First-principles data

PBEsol+SOC predicts that CoPd5 (Cmmm) has a total magnetic moment of 3.65 μB/formula unit. r²SCAN+rVV10 gives beta1-PdZn a total magnetic moment of 0.00 μB/formula unit. PBE predicts that NiBeB (F4̄3m, cubic) has a total magnetic moment of 0.00 μB/formula unit. HSE06 predicts that marcasite-type RuAs2 (Pnnm) has a total magnetic moment of 0.00 μB/formula unit.